First-principles data

trigonal Ni2TeO6 in P312, no. 149 by DFT (r2SCAN) → V/N 12.0 A^3/atom
MgZnO2 in P4/mmm by AM05 → V/N 9.6 A^3/atom